Computed values

- C16H6S6 (C2/c): r²SCAN+rVV10 shifted to the HSE06 gap calculated optical absorption onset relative to E_g 0.25 eV, direct optical absorption onset E_onset at 10 μm⁻¹ 2.35 eV, α_direct at λ = 589 nm 0.00 per μm, theoretical maximum power conversion efficiency of a 0.5 μm thick solar cell from direct absorption 13.1 %
- Cu2HgSiTe2Se2 (No. 42): r²SCAN+rVV10 shifted to the HSE06 gap calculated optical absorption onset relative to E_g 0.18 eV, direct optical absorption onset E_onset at 10 μm⁻¹ 1.83 eV, α_direct at λ = 589 nm 15 per μm, theoretical maximum power conversion efficiency of a 0.5 μm thick solar cell from direct absorption 21.3 %
- Ca3Rh(CN)3 (P63/m): r²SCAN shifted to the HSE06 gap calculated optical absorption onset relative to E_g 0.83 eV, direct optical absorption onset E_onset at 10 μm⁻¹ 2.25 eV, α_direct at λ = 589 nm 0.98 per μm, theoretical maximum power conversion efficiency of a 0.5 μm thick solar cell from direct absorption 16.2 %
- MnScInS3 (Cmcm): r²SCAN shifted to the HSE06 gap calculated optical absorption onset relative to E_g 0.59 eV, direct optical absorption onset E_onset at 10 μm⁻¹ 2.62 eV, α_direct at λ = 589 nm 0.076 per μm, theoretical maximum power conversion efficiency of a 0.5 μm thick solar cell from direct absorption 12.7 %
- Rb3AcU2Te6 (No. 12): r²SCAN+rVV10 shifted to the HSE06 gap calculated optical absorption onset relative to E_g 0.34 eV, α_direct at λ = 589 nm 3.8 per μm, theoretical maximum power conversion efficiency of a 0.5 μm thick solar cell from direct absorption 21.2 %
- NaHgAs (Fddd): r²SCAN+rVV10 shifted to the HSE06 gap calculated optical absorption onset relative to E_g 0.54 eV, direct optical absorption onset E_onset at 10 μm⁻¹ 2.42 eV, α_direct at λ = 589 nm 1.8 per μm, theoretical maximum power conversion efficiency of a 0.5 μm thick solar cell from direct absorption 15.8 %
- C12H12Br2MnN4O2 (C2/c): r²SCAN+rVV10 shifted to the HSE06 gap calculated optical absorption onset relative to E_g 0.04 eV, direct optical absorption onset E_onset at 10 μm⁻¹ 4.19 eV, α_direct at λ = 589 nm 0.00 per μm, theoretical maximum power conversion efficiency of a 0.5 μm thick solar cell from direct absorption 5.9 %
- LiZn2InTe4 (No. 121): r²SCAN+rVV10 shifted to the HSE06 gap calculated optical absorption onset relative to E_g 0.03 eV, direct optical absorption onset E_onset at 10 μm⁻¹ 2.88 eV, α_direct at λ = 589 nm 0.00 per μm, theoretical maximum power conversion efficiency of a 0.5 μm thick solar cell from direct absorption 16.2 %
- Nb2O(PO4)2 (No. 64): r²SCAN shifted to the HSE06 gap calculated optical absorption onset relative to E_g 0.19 eV, direct optical absorption onset E_onset at 10 μm⁻¹ 1.93 eV, theoretical maximum power conversion efficiency of a 0.5 μm thick solar cell from direct absorption 23.2 %
- Au3PoO6 (C2/m): r²SCAN shifted to the HSE06 gap calculated optical absorption onset relative to E_g 0.10 eV, direct optical absorption onset E_onset at 10 μm⁻¹ 1.12 eV, theoretical maximum power conversion efficiency of a 0.5 μm thick solar cell from direct absorption 29.3 %
- CaRuO3 (R-3): r²SCAN shifted to the HSE06 gap calculated optical absorption onset relative to E_g 0.01 eV, direct optical absorption onset E_onset at 10 μm⁻¹ 2.39 eV, α_direct at λ = 589 nm 0.00 per μm, theoretical maximum power conversion efficiency of a 0.5 μm thick solar cell from direct absorption 14.7 %
- W3O8 (P2/c): r²SCAN+U shifted to the HSE06 gap calculated optical absorption onset relative to E_g 0.08 eV, direct optical absorption onset E_onset at 10 μm⁻¹ 1.97 eV, α_direct at λ = 589 nm 12 per μm, theoretical maximum power conversion efficiency of a 0.5 μm thick solar cell from direct absorption 28.5 %